compound & space group & functional & HSE06+SOC band gap of the bands used [eV] \\
\hline
YBi$_3$S$_6$ & P2$_1$/m, monoclinic & r2SCAN's bands fitted to HSE06's (with spin-orbit coupling) & 1.21 \\
zinc-blende cadmium sulfide & - & r2SCAN's bands fitted to HSE06's (with spin-orbit coupling) & 2.08 \\
La3Cu3Bi4 & I-43d & r2SCAN's bands fitted to HSE06's (with spin-orbit coupling) & 0.26 \\